Simulation summary

Crystal	Space group	Functional	Conventional cell volume (Z = 8) [Å³]
orthorhombic KLiO	Cmce	r2SCAN	381.4